Crystal	Symmetry	System	Method	Bulk modulus [GPa]
Cs₃Sc(PO₄)₂	P3̄m1, #164	-	r2SCAN	66
Zr3N	R-3c	-	r2SCAN	140
ScTiPbN	P3̄m1, #164	with the lattice vectors of ScTiSnN	PET-MAD-S 1.6 (machine-learned potential)	130
Pd₃Bi₄	C2/m, #12	-	r2SCAN	84
NdCuSn	P6₃mc, #186	-	r2SCAN	76
TiIBr	P3m1, #156	-	r²SCAN+D4	16
Ba₄Bi₃SiO₁₂	R3̄, #148	-	r2SCAN	132
BiInO₂	R3̄m, #166	-	r²SCAN+rVV10	129
Mg₃Hg₃Se₅Te	P3m1, #156	-	MACE-MPA-0 (machine-learned potential)	40
ZrAgZn₂	P4/mmm, #123	-	r2SCAN	108
Ga₂SbSe	P4/mmm, #123	-	MACE-MPA-0 (machine-learned potential)	44
AlSnTaO₆	P3̄1c, #163	-	r2SCAN	221